Computed values

Calculations on Hg₃NBr₃ (Pm) with r2SCAN meta-GGA yield a lowest zone-center optical phonon frequency (negative if imaginary) of 10.54 1/cm.
Calculations on α-germanium monosulfide (+1.6% uniaxial strain along [001]) with rVV10 yield a lowest zone-center optical phonon frequency (negative if imaginary) of 42.43 1/cm.
With HSE06 hybrid DFT, we obtain for NiZrF₆ (Fm3̄m) a lowest zone-center optical phonon frequency (negative if imaginary) of 18.21 1/cm.
With DFT (PBEsol), we obtain for K₃NbSeTe₃ (R3m) a lowest zone-center optical phonon frequency (negative if imaginary) of 45.75 1/cm.
With PET-MAD-S 1.6+D3(BJ) (machine-learned potential), we obtain for chalcopyrite CdSnSb₂ (+2.4% biaxial strain in the (100) plane, other dimensions held) a lowest zone-center optical phonon frequency (negative if imaginary) of 44.72 1/cm.
Calculations on ScInS₂ (P6₃/mmc) with PBEsol+D3(BJ)-ATM yield a lowest zone-center optical phonon frequency (negative if imaginary) of 41.20 1/cm.
With r2SCAN meta-GGA, we obtain for ZnIr2Se4 (Fd-3m) a lowest zone-center optical phonon frequency (negative if imaginary) of 90.10 1/cm, an average lattice thermal conductivity at 300 K of 17.52 W/(m K) and a lattice thermal conductivity (κ_xx + κ_yy + κ_zz)/3 at 300 K with one isotope per element of 17.87 W/(m K).
With DFT (PBEsol), we obtain for BaAu₂P₂ (I4/mmm) a lowest zone-center optical phonon frequency (negative if imaginary) of -44.55 1/cm.